Simulation summary

When NpAgLiBr6 in P-31c is calculated with DFT-HSE06, the calculated band gap Eg is 2.54 eV.